{"formula": "Zr6MnSe2", "sg": "P-62m", "xc": "DFT-r2SCAN", "mean interband ε2 from 800 to 2500 nm": 46}